compound & space group & case & method & result \\
\hline
monoclinic Li2ZrO3 & C2/c & gap: HSE06, wavelength: 589, thickness: 500 & an independent-particle absorption spectrum (r2SCAN, shifted to HSE06's gap) & calculated height of the onset of absorption above the band gap 0.50 eV; refractive index at 589 nm 1.95; birefringence at 589 nm 0.069 \\
WBi₂O₆ & Aea2 & - & an independent-particle absorption spectrum (r2SCAN, shifted to HSE06's gap) & calculated height of the onset of absorption above the band gap 0.44 eV; birefringence at 589 nm 0.067; refractive index at 589 nm 2.38 \\